Simulation summary

Q: What does MACE-MPA-0 (machine-learned potential) give for orthorhombic Pt2FeCr [Pmm2] (remark: not the ground state)?
A: The cell volume (Z = 1) is 56.58 Å³.

Task: estimate the optB86b-vdW result for GeBrCl [Pc].
Answer: cell volume (Z = 4) 335.9 Å³

Task: estimate the DFT (PBE) result for Cu8O2SeS [F-43m].
Answer: cell volume (48 atoms) 834.6 Å³ and volume per atom 17.39 Å³

Q: What does HSE06 hybrid DFT give for tetragonal FeCs3O4 [I4/mmm]?
A: The cell volume (Z = 2) is 373.8 Å³.

Task: estimate the r2SCAN meta-GGA result for tetragonal NiZr5 [P4/mmm].
Answer: cell volume (Z = 1) 125.2 Å³ and volume per atom 20.86 Å³

Q: What does r2SCAN+U give for CsFeF4 [Pmma]?
A: The cell volume (Z = 2) is 200.5 Å³.

Q: What does r2SCAN+rVV10 give for hexagonal ScAsSe2S [P63/m]?
A: The cell volume (Z = 6) is 783.6 Å³.

Q: What does DFT (PBEsol) give for BaMg [Pm-3m]?
A: The cell volume is 78.42 Å³ and the number of formula units Z is 1.

Task: estimate the MS2 result for Al3P2As [P3m1].
Answer: cell volume (Z = 1) 127.8 Å³ and volume per atom 21.30 Å³

Task: estimate the PET-OMat-S (machine-learned potential) result for monoclinic MnScLiNaSe4 [P2/m].
Answer: cell volume (8 atoms) 172.2 Å³

Q: What does PET-OMAD-S (machine-learned potential) give for trigonal Hg5BeSe4Te2 [P3m1]?
A: The cell volume (12 atoms) is 344.0 Å³.

Task: estimate the MACE-MPA-0 (machine-learned potential) result for Ta2Co2Ir3Rh [Fmmm].
Answer: cell volume 453.2 Å³ and number of formula units Z 4

Task: estimate the AM05 result for Li2B4O7 [I41cd].
Answer: cell volume (Z = 8) 978.6 Å³

Q: What does DFT (PBEsol) give for AgGeSiAs2P [P1]?
A: The cell volume (6 atoms) is 130.4 Å³ and the volume per atom is 21.73 Å³.

Q: What does RPBE give for NiAs-type BiPt?
A: The cell volume (4 atoms) is 96.34 Å³.

Q: What does PET-OMAD-S (machine-learned potential) give for trigonal TlCsI2 [P-3m1]?
A: The cell volume is 189.4 Å³ and the number of atoms in the cell is 4.

Task: estimate the MACE-MPA-0 (machine-learned potential) result for trigonal HgZn2S3 [P3m1].
Answer: cell volume 267.9 Å³ and number of formula units Z 2

Task: estimate the r2SCAN meta-GGA result for tetragonal PtNi15Ge4 [P4/mmm].
Answer: cell volume (20 atoms) 224.4 Å³

Q: What does DFT (PBEsol) give for tetragonal Ag2AuTi [P4/mmm]?
A: The cell volume (Z = 1) is 67.20 Å³ and the volume per atom is 16.80 Å³.

Task: estimate the r2SCAN meta-GGA result for tetragonal GaAgO2 [P-4m2].
Answer: cell volume 53.56 Å³, number of formula units Z 1 and volume per atom 13.39 Å³

Q: What does r2SCAN meta-GGA give for orthorhombic Sn3Sr7O2 [Cmmm]?
A: The cell volume is 681.1 Å³ and the number of atoms in the cell is 24.

Task: estimate the r2SCAN meta-GGA result for Na2SrP4O12 [P4/nbm].
Answer: cell volume 484.5 Å³, number of atoms in the cell 38 and volume per atom 12.75 Å³

Task: estimate the PET-OMat-S+D3(BJ) (machine-learned potential) result for tetragonal OsO4 [I-42m].
Answer: cell volume 165.1 Å³ and number of formula units Z 2

Task: estimate the DFT (PBEsol) result for tetragonal TlNaCl4 [I41/a].
Answer: cell volume 627.4 Å³ and number of formula units Z 4